With r2SCAN+rVV10, we obtain for SrSn2Cl6 [P212121, #19] a density of 3.86 g/cm³ and a cohesive energy of 3.64 eV/atom.